MACE-MPA-0 (machine-learned potential) run on trigonal Co5Ag2Cu (P3m1, no. 156) finished: cell volume V = 104.2 Å³, number of atoms in the cell = 8